Simulation summary

PBEsol+DMFT at 600 K with a fixed double counting run on Co11 Ga3 Ni2 (R-3m, rhombohedral), double counting: fixed, bands: pbesol, kelvin: 600 finished: proportion of states on the magnetic ions at the poorer edge of the DMFT band gap, defined as 0 if the gap is absent or set by a broad band = 0.00 %, DMFT average long-lived local moment per Co atom = 1.09 μ_B
r2SCAN+DMFT at 600 K with a fixed double counting run on Mn1 Pd1 Sb6 (C2/m, monoclinic) finished: proportion of states on the magnetic ions at the poorer edge of the DMFT band gap, defined as 0 if the gap is absent or set by a broad band = 0.00 %
PBEsol+DMFT at 600 K with a fixed double counting run on B1 Fe2 Tc1 (Cmcm, orthorhombic), double counting: fixed, bands: pbesol, kelvin: 600 finished: proportion of states on the magnetic ions at the poorer edge of the DMFT band gap, defined as 0 if the gap is absent or set by a broad band = 0.00 %
PBEsol+DMFT at 600 K run on Al1 Fe1 O3 P1 Sr2 (P4/nmm, tetragonal), double counting: following, kelvin: 600 finished: proportion of states on the magnetic ions at the poorer edge of the DMFT band gap, defined as 0 if the gap is absent or set by a broad band = 0.00 %
PBEsol+DMFT at 600 K with U = 4.3 eV and a fixed double counting run on C1 Co3 Nb3 (Fd-3m, cubic), u: 4.3, double counting: fixed, bands: pbesol, kelvin: 600 finished: proportion of states on the magnetic ions at the poorer edge of the DMFT band gap, defined as 0 if the gap is absent or set by a broad band = 0.00 %
PBEsol+DMFT at 600 K with a fixed double counting run on Be2 Co2 Fe4 Nb1 Sc3 (Cm, monoclinic), double counting: fixed, bands: pbesol, kelvin: 600 finished: proportion of states on the magnetic ions at the poorer edge of the DMFT band gap, defined as 0 if the gap is absent or set by a broad band = 0.00 %
r2SCAN+DMFT at 600 K with a fixed double counting run on Li4NiCuN2 (P-3m1), double counting: fixed, bands: r2scan, kelvin: 600 finished: proportion of states on the magnetic ions at the poorer edge of the DMFT band gap, defined as 0 if the gap is absent or set by a broad band = 45 %
PBEsol+DMFT at 600 K with a fixed double counting run on Co1 Fe4 V1 (P4/mmm, tetragonal) finished: proportion of states on the magnetic ions at the poorer edge of the DMFT band gap, defined as 0 if the gap is absent or set by a broad band = 0.00 %, DMFT average long-lived local moment per Fe atom = 1.66 μ_B